Computed values

Be2SnSiP4 in I-4 by HSE06 → total magnetic moment per formula unit 0.00 μB
WAsPSe2 in P3m1 by r2SCAN+rVV10 → total magnetic moment per formula unit 0.00 μB